Calculated properties

r²SCAN+rVV10 run on Ge₅Te₄S (space group Imm2) finished: average Bader charge of Ge = 0.48 e, average Bader charge of Te = -0.39 e, average Bader charge of S = -0.84 e
r2SCAN run on CuMg₂BS₄ (space group Pmn2₁) finished: magnetization M = 0.0 μB per atom
PBEsol run on LiZnBiF₆ (space group P3) finished: V/N = 12 Å^3/atom
SG4 run on C₂H₈CdI₂N₄Se₂ (space group P2₁/c), cell parameters taken from C₂H₈CdI₂N₄S₂ finished: electron effective mass = 0.71 mₑ
HSE06 run on MgLa₂Zn(1 1 0) (space group P4/mmm), 8.0 Å thick film (remark: doubtful) finished: density of states within about 0.2 eV of the Fermi energy = 0.738 states/eV per atom
r²SCAN+rVV10 run on Ac3SnN (space group Pm-3m) finished: optical absorption per unit volume of a small spherical particle in water between 400 and 700 nm = 19 μm²/μm³, optical absorption per unit volume of a small spherical particle in water between 700 and 1350 nm = 8.3 μm²/μm³
r2SCAN run on Pt₂Bi (space group C2/m) finished: reflectance at 450 nm = 55 %, reflectance at 550 nm = 62 %, reflectance at 633 nm = 63 %, reflectance at 650 nm = 64 %
r2SCAN run on Ba₆Ga₃O (space group P2₁) finished: stiffness matrix element C11 = 29.5 GPa, stiffness matrix element C12 = 10.8 GPa, stiffness matrix element C13 = 17.6 GPa, stiffness matrix element C22 = 29.8 GPa, stiffness matrix element C23 = 4.3 GPa, stiffness matrix element C33 = 26.9 GPa
r²SCAN with HSE06 band edges run on SrAl₂GeO₆ (space group C2/c), interstitial H (Hᵢ) finished: unpaired electron count at charge +1 = 0.00, unpaired electron count at charge 0 = 1, unpaired electron count at charge -1 = 0.00
r²SCAN with HSE06 band edges run on La₄Si₂O₇S₃ (space group I4₁/amd), P-for-Si substitution (P_Si), at the defect's most favorable μ limit (remark: further charges may be stable) finished: formation energy (E_F = E_g/2) = 0.62 eV
r²SCAN + SOC run on MnFe₂SnN (space group P4/mmm) finished: m_orb(Fe) for M ∥ a = 0.058 μB
r2SCAN run on Pb₄O₇ (space group Fd3̄m) finished: calculated electronic band gap = 0.0 eV
r²SCAN+rVV10 shifted to the HSE06 gap run on C13H12N2O4 (space group P21) finished: zero-frequency electronic refractive index = 1.77, electronic dielectric constant = 3.14, real part of the complex refractive index at 589 nm = 1.82, optical anisotropy Δn in the long-wavelength limit = 0.273, birefringence at 589 nm = 0.310, Abbe no. = 20
r²SCAN+U+rVV10 run on LiTiBr₄ (space group P2/m) finished: hole mass along the b-axis = 1.5 mₑ, m*_h (14° off [101̄]) = 44 mₑ
r2SCAN run on Hf₄PdPt₃ (space group Pm) finished: stiffness matrix element C44 = 100 GPa, stiffness matrix element C55 = 35.5 GPa, stiffness matrix element C66 = 89.7 GPa, stiffness matrix element C15 = 37.0 GPa, stiffness matrix element C25 = -5.2 GPa, stiffness matrix element C35 = -11.1 GPa
r²SCAN+rVV10 with HSE06 band edges run on MgGeTe₂ (space group R3̄m), Ga-for-Ge substitution (Ga_Ge), at the defect's most favorable μ limit (remark: further charges may be stable) finished: formation energy (E_F = E_g/2) = 0.45 eV